Computed values

Cr$_{6}$Cu$_{2}$CN in #225; DFT-PBEsol; unit-cell volume (40 atoms): 424.6 Å³
Cu$_{12}$Hg$_{5}$InSn$_{5}$BTe$_{24}$ in #1; HSEsol; unit-cell volume (48 atoms): 1373 Å³
AcScO$_{2}$Se in #99; DFT (r2SCAN); unit-cell volume: 102.3 Å³; number of formula units Z: 1
K3VS4 in I-43m; DFT (r2SCAN); unit-cell volume (16 atoms): 447.8 Å³; volume per atom: 27.99 Å³
HfZrMo2O8 in C222; DFT-PBE; unit-cell volume: 329.7 Å³; number of formula units Z: 2; volume per atom: 13.74 Å³
In$_{3}$Al$_{2}$P$_{2}$Bi$_{3}$ in #160; DFT (LDA); unit-cell volume (hexagonal axes): 890.1 Å³; number of atoms in the cell: 30
stannite-type Cu$_{2}$CdGeTe$_{4}$; DFT (r2SCAN); unit-cell volume (16 atoms): 458.6 Å³; volume per atom: 28.66 Å³
RbIrSbO$_{6}$ in #149; SevenNet-0 (machine-learned potential); unit-cell volume (9 atoms): 154.2 Å³
alpha-ThSi2-type LaSi$_{2}$; B3LYP; unit-cell volume: 273.0 Å³; number of atoms in the cell: 12
WAs$_{2}$ in #12; r²SCAN+rVV10; unit-cell volume: 202.2 Å³; number of formula units Z: 4
Na$_{2}$S$_{3}$ in #36; DFT-PBE; unit-cell volume: 438.3 Å³; number of atoms in the cell: 20; volume per atom: 21.91 Å³
PbSm2ZrO7 (lead samarium zirconium oxide) in Pmm2, orthorhombic; DFT (r2SCAN); unit-cell volume: 613.8 Å³; number of atoms in the cell: 44; volume per atom: 13.95 Å³
NiPt$_{2}$ in #225; MACE-MPA-0 (machine-learned potential); unit-cell volume (Z = 4): 192.3 Å³; volume per atom: 16.03 Å³
Dy$_{2}$(CN$_{2}$)NCl in #65; r²SCAN+rVV10; unit-cell volume: 429.0 Å³; number of formula units Z: 4
TaN in #186; DFT (r2SCAN); unit-cell volume (Z = 2): 52.00 Å³
Hf$_{3}$Ge$_{3}$N$_{8}$ in #44; DFT-PBE; unit-cell volume: 342.4 Å³; number of formula units Z: 2
MgSi$_{3}$ in #187; DFT-PBEsol (remark: doubtful: it relaxed to a cell whose proportions differ from the given one's by over 8%); unit-cell volume (4 atoms): 62.86 Å³; volume per atom: 15.71 Å³
Al2Mn in Fm-3m; PET-OMat-S (machine-learned potential); unit-cell volume (12 atoms): 206.8 Å³; volume per atom: 17.23 Å³
Mn2Rh4GaAl in P4/mmm; DFT (r2SCAN); unit-cell volume: 109.0 Å³; number of atoms in the cell: 8; volume per atom: 13.63 Å³
Ti$_{5}$Ru$_{3}$ in #229; WC; unit-cell volume: 233.0 Å³; number of atoms in the cell: 16; volume per atom: 14.56 Å³
MnFe$_{2}$ in #63; MEAM (force field); unit-cell volume (12 atoms): 143.5 Å³
Zn$_{3}$MoN$_{4}$ in #61; DFT (r2SCAN); unit-cell volume: 786.6 Å³; number of atoms in the cell: 64
Sr5Pt2Au2 in Cmce; DFT (r2SCAN); unit-cell volume: 1065 Å³; number of formula units Z: 4
ScTi$_{2}$W$_{4}$C$_{7}$ in #166; DFT (r2SCAN); unit-cell volume (hexagonal axes, 42 atoms): 438.5 Å³; volume per atom: 10.44 Å³